DFT results

At the DFT (r2SCAN) level, SrAl3 (space group R-3m) shows a unit-cell volume (hexagonal axes) of 789.1 Å³, a number of formula units Z of 9 and a volume per atom of 21.92 Å³.
According to r²SCAN+rVV10, K2NaCoCl6 (space group I4/m) has a unit-cell volume (Z = 2) of 467.0 Å³.
According to DFT (r2SCAN), Mo3O2S4 (space group Cm) has a unit-cell volume of 311.0 Å³, a number of formula units Z of 2 and a volume per atom of 17.28 Å³.
At the DFT (r2SCAN) level, LaCuO3 (space group R-3c) shows a unit-cell volume (hexagonal axes, Z = 6) of 344.4 Å³.
According to hybrid DFT (HSE06), Ga2SiS (space group I-42d) has a unit-cell volume of 347.4 Å³, a number of formula units Z of 4 and a volume per atom of 21.71 Å³.
According to MACE-MPA-0 (machine-learned potential), Ta3Nb4P7 (space group C2/m) has a unit-cell volume of 439.7 Å³ and a number of atoms in the cell of 28.
According to PET-OMat-S (machine-learned potential), Mg5AsP7 (space group Cm) has a unit-cell volume of 490.4 Å³ and a number of formula units Z of 2.
At the DFT-PBEsol level, Zn4Se3Te (space group Pmm2) shows a unit-cell volume of 189.8 Å³ and a number of formula units Z of 1.
According to r²SCAN+rVV10, LaLuBi (space group I4/mmm) has a unit-cell volume (Z = 4) of 374.4 Å³ and a volume per atom of 31.20 Å³.
According to WC, ScSn3Ge4 (space group Pm-3m) has a unit-cell volume of 182.4 Å³ and a number of formula units Z of 1.
According to PET-OMat-S (machine-learned potential), RuSi2 (space group Fm-3m) has a unit-cell volume of 183.1 Å³ and a number of formula units Z of 4.
At the MACE-MPA-0 (machine-learned potential) level, Na4SnO3 (space group Cc) shows a unit-cell volume (Z = 4) of 555.2 Å³.